Simulation summary

* Zr3Sc (space group No. 221): PBE total spin moment 0.00 μB per formula unit
* CuNi3Co4 (space group No. 10): SCAN+rVV10 (remark: another spin order may be lower) total spin moment 9.41 μB per formula unit
* InCoLa6 (space group No. 12): r2SCAN total spin moment 0.00 μB per formula unit
* MoCrSn4 (space group P6222): PBE total spin moment 0.43 μB per formula unit
* InCa2N (space group No. 63): r2SCAN total spin moment 0.00 μB per formula unit
* Zr3AlGe2Te3 (space group No. 156): r2SCAN+rVV10 total spin moment 0.00 μB per formula unit
* CrAsSe4 (space group No. 10): rev-vdW-DF2 (remark: another spin order may be lower) total spin moment 1.81 μB per formula unit
* BaCoWO6 (space group C2): r2SCAN+U total spin moment 0.00 μB per formula unit
* CuAl3As2Se2 (space group P-4m2): r2SCAN total spin moment 0.00 μB per formula unit
* In3MgLa2 (space group No. 69): r2SCAN+rVV10 total spin moment 0.00 μB per formula unit
* GaPtSc (space group No. 62): r2SCAN total spin moment 0.00 μB per formula unit
* PoTe15O48 (space group R-3): r2SCANh total spin moment 0.00 μB per formula unit
* NaLi2P2 (space group I4/mmm): r2SCAN total spin moment 0.00 μB per formula unit
* TiYGe (space group No. 129): r2SCAN total spin moment 0.5 μB per formula unit
* MnNaRb2F6 (space group No. 139): LDA+U total spin moment 4.0 μB per formula unit
* Cr3Hf3CN5 (space group No. 156): PBE (remark: another spin order may be lower) total spin moment 7.25 μB per formula unit
* NiPdCoFe (space group No. 160): PBEsol (remark: another spin order may be lower) total spin moment 5.37 μB per formula unit
* CuCoGaO4 (space group Imma): r2SCAN+U total spin moment 0.00 μB per formula unit
* SrW2O6 (space group C2/m): r2SCANh total spin moment 0.00 μB per formula unit
* Ru2ThP2 (space group No. 62): HSE06+D3 total spin moment 0.00 μB per formula unit
* CoAgCu2 (space group Pmm2): PBEsol (remark: another spin order may be lower) total spin moment 1.49 μB per formula unit
* Ba3Fe2O5(OH)4 (space group P1): r2SCAN+rVV10 total spin moment 0.00 μB per formula unit
* TlFeCl3 (space group Cmmm): r2SCAN+U+rVV10 total spin moment 0.00 μB per formula unit
* VLaCsSe4 (space group No. 11): r2SCAN+rVV10 total spin moment 1.00 μB per formula unit
* Tl2OsBr6 (space group I4/mmm): r2SCAN+rVV10 total spin moment 0.00 μB per formula unit
* ScHfAu4 (space group P4/mmm): r2SCAN total spin moment 0.00 μB per formula unit
* Bi2S3 (space group R-3m): r2SCAN total spin moment 0.00 μB per formula unit
* VW4N5 (space group No. 87): PBEsol (remark: another spin order may be lower) total spin moment 2.14 μB per formula unit
* Co2Tl2Si2O7 (space group No. 40): r2SCAN total spin moment 0.00 μB per formula unit
* Cs2CrSnCl6 (space group I4/mmm): r2SCAN+rVV10 (remark: the magnetic order is undecided) total spin moment 4.0 μB per formula unit
* NiFe (space group Pm-3m): r2SCAN total spin moment 3.82 μB per formula unit
* Al2Ti4Po (space group No. 129): r2SCAN total spin moment 0.00 μB per formula unit